Calculated properties

| Crystal | Symmetry | Theory | Result |
|---|---|---|---|
| CuAg3Hg2Sn2S4Se4 | P1 | PBEsol | unit cell volume (Z = 1) 395.8 Å³ |
| NaTl4In5Se10 | I4/m | r2SCAN+rVV10 | unit cell volume 2186 Å³; number of formula units Z 4 |
| MoC2 | P6222 | PBEsol | unit cell volume (Z = 3) 76.95 Å³ |
| BaCaZn | C2/m | r2SCAN | unit cell volume 466.5 Å³; number of atoms in the cell 12 |